* Ca8Al2Sn (Immm): DFT-r2SCAN average Bader volume of Ca 18.8 Å^3, average Bader volume of Al 65.2 Å^3, average Bader volume of Sn 65.8 Å^3
* YAu2Zn9 (I41/amd): DFT-r2SCAN average Bader volume of Y 17.3 Å^3, average Bader volume of Au 21.7 Å^3, average Bader volume of Zn 14.6 Å^3
* C20H24CdCl2N8 (P-1): r2SCAN+rVV10 average Bader volume of Cd 15.5 Å^3, average Bader volume of C 10.2 Å^3, average Bader volume of N 15.4 Å^3, average Bader volume of H 5.3 Å^3, average Bader volume of Cl 31.3 Å^3
* Ca2Ni3PtSi4 (P-4m2): DFT-r2SCAN average Bader volume of Ca 12.3 Å^3, average Bader volume of Ni 15.2 Å^3, average Bader volume of Pt 23.5 Å^3, average Bader volume of Si 15.1 Å^3